| formula | space group | theory | magnetic moment [μB/formula unit] |
|---|---|---|---|
| TlSbO$_3$ | P$\bar{3}$1c | optB86b-vdW | 0.00 |
| SrMn$_2$NiP$_2$ | P$\bar{3}$m1 | r2SCAN | 0.00 |